- barium cobalt scandium oxide Ba4Co2Sc2O11 in #166: r2SCAN+U atomic volume 15.2 A^3/atom
- nickel boride Ni6B5 in #5: r2SCAN atomic volume 8.3 A^3/atom
- Bi2CdS3Cl2 in #12: r2SCAN atomic volume 24.8 A^3/atom
- HfTaC2 in P-6m2: PBEsol atomic volume 13.6 A^3/atom